Calculated properties

r²SCAN run on Al2Au6Cu in Fmmm finished: energy above the convex hull = 1 meV/atom, cohesive energy E_c = 3.75 eV per atom, total density of states (TDOS) at E_F = 0.27 per eV per atom, unrenormalized Sommerfeld coefficient γ_0 = 5.76 mJ/(mol K²), volumetric mass density = 14.85 g/cm^3, formation enthalpy with spin-orbit coupling = -0.247 eV per atom
r²SCAN run on Al2AgCa2 in C2/m finished: energy above the convex hull = 62 meV/atom, cohesive energy E_c = 3.12 eV per atom, total density of states (TDOS) at E_F = 0.61 per eV per atom, unrenormalized Sommerfeld coefficient γ_0 = 7.25 mJ/(mol K²), volumetric mass density = 3.25 g/cm^3
r²SCAN run on Ba3CoN2F in P4/mmm finished: energy above the convex hull = 84 meV/atom, cohesive energy E_c = 4.32 eV per atom, total density of states (TDOS) at E_F = 0.32 per eV per atom, unrenormalized Sommerfeld coefficient γ_0 = 5.25 mJ/(mol K²), volumetric mass density = 5.74 g/cm^3
r²SCAN run on PdFeCo2Se6 in R3 finished: energy above the convex hull = 115 meV/atom, cohesive energy E_c = 3.59 eV per atom, total density of states (TDOS) at E_F = 0.55 per eV per atom, unrenormalized Sommerfeld coefficient γ_0 = 13.0 mJ/(mol K²), volumetric mass density = 6.99 g/cm^3
r²SCAN run on GaNi14Hf in P4/mmm finished: energy above the convex hull = 63 meV/atom, cohesive energy E_c = 4.78 eV per atom, total density of states (TDOS) at E_F = 1.08 per eV per atom, unrenormalized Sommerfeld coefficient γ_0 = 40.6 mJ/(mol K²), volumetric mass density = 9.89 g/cm^3, formation enthalpy with spin-orbit coupling = -0.132 eV per atom
r²SCAN run on Sn3PtPd4Ba2 in P-4m2 finished: energy above the convex hull = 96 meV/atom, cohesive energy E_c = 4.25 eV per atom, total density of states (TDOS) at E_F = 0.61 per eV per atom, unrenormalized Sommerfeld coefficient γ_0 = 14.3 mJ/(mol K²), volumetric mass density = 8.81 g/cm^3, formation enthalpy with spin-orbit coupling = -0.647 eV per atom
r²SCAN run on In2ZnMg in R3m finished: energy above the convex hull = 120 meV/atom, cohesive energy E_c = 1.98 eV per atom, total density of states (TDOS) at E_F = 0.32 per eV per atom, unrenormalized Sommerfeld coefficient γ_0 = 3.04 mJ/(mol K²), volumetric mass density = 6.00 g/cm^3
r²SCAN run on Ga3La10As3 in P-62m finished: energy above the convex hull = 86 meV/atom, cohesive energy E_c = 4.41 eV per atom, total density of states (TDOS) at E_F = 0.81 per eV per atom, unrenormalized Sommerfeld coefficient γ_0 = 30.4 mJ/(mol K²), volumetric mass density = 6.27 g/cm^3
r²SCAN run on AuPtHf in P4/nmm finished: energy above the convex hull = 0.0 meV/atom, cohesive energy E_c = 6.13 eV per atom, total density of states (TDOS) at E_F = 0.29 per eV per atom, unrenormalized Sommerfeld coefficient γ_0 = 2.04 mJ/(mol K²), volumetric mass density = 17.77 g/cm^3, formation enthalpy with spin-orbit coupling = -0.979 eV per atom
r²SCAN run on Zr5Si4 in P6_3/mcm finished: energy above the convex hull = 94 meV/atom, cohesive energy E_c = 6.09 eV per atom, total density of states (TDOS) at E_F = 0.42 per eV per atom, unrenormalized Sommerfeld coefficient γ_0 = 8.91 mJ/(mol K²), volumetric mass density = 5.71 g/cm^3; vs expt.: Zr5Si4 (P41212): density 5.682 g/cm³ (X-ray)
r²SCAN run on PtAg3Cl2F6 in C2/m finished: energy above the convex hull = 0.0 meV/atom, cohesive energy E_c = 3.09 eV per atom, total density of states (TDOS) at E_F = 0.48 per eV per atom, unrenormalized Sommerfeld coefficient γ_0 = 13.6 mJ/(mol K²), volumetric mass density = 5.88 g/cm^3, formation enthalpy with spin-orbit coupling = -1.252 eV per atom
r²SCAN run on AuCuCa4 in C2/c finished: energy above the convex hull = 78 meV/atom, cohesive energy E_c = 2.90 eV per atom, total density of states (TDOS) at E_F = 0.69 per eV per atom, unrenormalized Sommerfeld coefficient γ_0 = 9.78 mJ/(mol K²), volumetric mass density = 3.93 g/cm^3, formation enthalpy with spin-orbit coupling = -0.301 eV per atom
r²SCAN run on Ir2RuCo2 in P-3m1 finished: energy above the convex hull = 62 meV/atom, cohesive energy E_c = 5.96 eV per atom, total density of states (TDOS) at E_F = 0.83 per eV per atom, unrenormalized Sommerfeld coefficient γ_0 = 9.75 mJ/(mol K²), volumetric mass density = 15.5 g/cm^3, formation enthalpy with spin-orbit coupling = 0.028 eV per atom
r2SCAN+U run on V6Li2O15 in C2/m finished: energy above the convex hull = 29 meV/atom, total density of states (TDOS) at E_F = 0.12 per eV per atom, unrenormalized Sommerfeld coefficient γ_0 = 6.7 mJ/(mol K²), volumetric mass density = 3.57 g/cm^3
r²SCAN run on ScZr2Al in P4/mmm finished: energy above the convex hull = 32 meV/atom, cohesive energy E_c = 5.02 eV per atom, total density of states (TDOS) at E_F = 1.01 per eV per atom, unrenormalized Sommerfeld coefficient γ_0 = 9.48 mJ/(mol K²), volumetric mass density = 5.03 g/cm^3
r²SCAN run on ZnTaHf2 in P4/mmm finished: energy above the convex hull = 96 meV/atom, cohesive energy E_c = 5.60 eV per atom, total density of states (TDOS) at E_F = 0.94 per eV per atom, unrenormalized Sommerfeld coefficient γ_0 = 8.84 mJ/(mol K²), volumetric mass density = 13.06 g/cm^3, formation enthalpy with spin-orbit coupling = -0.062 eV per atom
r²SCAN run on Sr2CaPd7B2 in R-3m finished: energy above the convex hull = 20 meV/atom, cohesive energy E_c = 4.52 eV per atom, total density of states (TDOS) at E_F = 0.18 per eV per atom, unrenormalized Sommerfeld coefficient γ_0 = 5.0 mJ/(mol K²), volumetric mass density = 7.87 g/cm^3
r²SCAN run on ZnAgPd6 in P4/mmm finished: energy above the convex hull = 20 meV/atom, cohesive energy E_c = 3.80 eV per atom, total density of states (TDOS) at E_F = 1.03 per eV per atom, unrenormalized Sommerfeld coefficient γ_0 = 19.44 mJ/(mol K²), volumetric mass density = 11.26 g/cm^3
r²SCAN run on NiY2Si in Amm2 finished: energy above the convex hull = 44 meV/atom, cohesive energy E_c = 5.05 eV per atom, total density of states (TDOS) at E_F = 0.74 per eV per atom, unrenormalized Sommerfeld coefficient γ_0 = 7.00 mJ/(mol K²), volumetric mass density = 5.14 g/cm^3
r²SCAN run on SnV2Ta in P4/mmm finished: energy above the convex hull = 35 meV/atom, cohesive energy E_c = 5.25 eV per atom, total density of states (TDOS) at E_F = 0.75 per eV per atom, unrenormalized Sommerfeld coefficient γ_0 = 7.08 mJ/(mol K²), volumetric mass density = 10.15 g/cm^3, formation enthalpy with spin-orbit coupling = -0.110 eV per atom
r²SCAN run on Zn3Rh4V in Pmmm finished: energy above the convex hull = 24 meV/atom, cohesive energy E_c = 4.35 eV per atom, total density of states (TDOS) at E_F = 0.47 per eV per atom, unrenormalized Sommerfeld coefficient γ_0 = 8.88 mJ/(mol K²), volumetric mass density = 10.22 g/cm^3
r²SCAN run on Pt4Y3Ba8O18 in Pm-3m finished: energy above the convex hull = 1 meV/atom, cohesive energy E_c = 5.64 eV per atom, total density of states (TDOS) at E_F = 0.41 per eV per atom, unrenormalized Sommerfeld coefficient γ_0 = 32.0 mJ/(mol K²), volumetric mass density = 6.84 g/cm^3, formation enthalpy with spin-orbit coupling = -2.543 eV per atom
r²SCAN run on RuMn5V4 in P4/mmm finished: energy above the convex hull = 38 meV/atom, cohesive energy E_c = 4.30 eV per atom, total density of states (TDOS) at E_F = 0.65 per eV per atom, unrenormalized Sommerfeld coefficient γ_0 = 15.4 mJ/(mol K²), volumetric mass density = 7.20 g/cm^3
r²SCAN run on InCuPd4 in C2/m finished: energy above the convex hull = 57 meV/atom, cohesive energy E_c = 4.10 eV per atom, total density of states (TDOS) at E_F = 0.36 per eV per atom, unrenormalized Sommerfeld coefficient γ_0 = 5.16 mJ/(mol K²), volumetric mass density = 11.03 g/cm^3
r²SCAN run on Pu2C2Cl in C2/c finished: energy above the convex hull = 0.0 meV/atom, cohesive energy E_c = 5.59 eV per atom, total density of states (TDOS) at E_F = 0.74 per eV per atom, unrenormalized Sommerfeld coefficient γ_0 = 8.80 mJ/(mol K²), volumetric mass density = 10.07 g/cm^3, formation enthalpy with spin-orbit coupling = -0.969 eV per atom
r²SCAN run on MnRh4CuGa2 in P4/mmm finished: energy above the convex hull = 0.0 meV/atom, cohesive energy E_c = 4.87 eV per atom, total density of states (TDOS) at E_F = 0.55 per eV per atom, unrenormalized Sommerfeld coefficient γ_0 = 10.40 mJ/(mol K²), volumetric mass density = 10.42 g/cm^3
r²SCAN run on MgY6La2 in Pnnm finished: energy above the convex hull = 94 meV/atom, cohesive energy E_c = 3.75 eV per atom, total density of states (TDOS) at E_F = 1.03 per eV per atom, unrenormalized Sommerfeld coefficient γ_0 = 21.96 mJ/(mol K²), volumetric mass density = 4.68 g/cm^3
r²SCAN run on Zn4Ag5Mg in P4/mmm finished: energy above the convex hull = 16 meV/atom, cohesive energy E_c = 2.26 eV per atom, total density of states (TDOS) at E_F = 0.23 per eV per atom, unrenormalized Sommerfeld coefficient γ_0 = 5.5 mJ/(mol K²), volumetric mass density = 8.57 g/cm^3
r²SCAN run on Ga7Ir5Y6 in P6_3/mcm finished: energy above the convex hull = 0.0 meV/atom, cohesive energy E_c = 5.38 eV per atom, total density of states (TDOS) at E_F = 0.49 per eV per atom, unrenormalized Sommerfeld coefficient γ_0 = 21.1 mJ/(mol K²), volumetric mass density = 10.09 g/cm^3, formation enthalpy with spin-orbit coupling = -0.923 eV per atom
r²SCAN run on Ni3Sb in Pm-3m finished: energy above the convex hull = 40 meV/atom, cohesive energy E_c = 4.21 eV per atom, total density of states (TDOS) at E_F = 0.83 per eV per atom, unrenormalized Sommerfeld coefficient γ_0 = 7.84 mJ/(mol K²), volumetric mass density = 9.82 g/cm^3, formation enthalpy with spin-orbit coupling = -0.085 eV per atom; vs expt.: Ni3Sb (δ, Pmmn): formation enthalpy -75.3 kJ/mol, or -0.195 eV/atom
r²SCAN run on orthorhombic Cr3C2 finished: energy above the convex hull = 16 meV/atom, cohesive energy E_c = 5.13 eV per atom, total density of states (TDOS) at E_F = 0.37 per eV per atom, unrenormalized Sommerfeld coefficient γ_0 = 4.35 mJ/(mol K²), volumetric mass density = 6.71 g/cm^3; vs expt.: cohesive energy 5.67 eV per atom (orthorhombic, atomization energy from thermochemical data at 298 K), density 6.68 g/cm³ (orthorhombic, X-ray density)
r2SCAN+rVV10 run on Ba3CaPd2 in C2/m finished: energy above the convex hull = 46 meV/atom, cohesive energy E_c = 3.36 eV per atom, total density of states (TDOS) at E_F = 0.44 per eV per atom, unrenormalized Sommerfeld coefficient γ_0 = 6.18 mJ/(mol K²), volumetric mass density = 4.47 g/cm^3